{"compound": "TiCrPd4", "space_group": "C2/m", "method": "PBEsol", "remark": "not the ground state", "unit cell volume [Å³]": 171.7, "number of formula units Z": 2}
{"compound": "intermetallic TiNiZn5", "space_group": "#123", "method": "r2SCAN", "unit cell volume [Å³]": 101.8, "number of formula units Z": 1}
{"compound": "BaMo2O5(SeO3)2", "space_group": "#36", "method": "r2SCAN", "conventional cell volume [Å³]": 993.3, "number of atoms in the cell": 64}
{"compound": "LiAlB4C4", "space_group": "#186", "method": "r2SCAN", "volume of the unit cell [Å³]": 184.6, "number of atoms in the cell": 20, "volume per atom [Å³]": 9.230}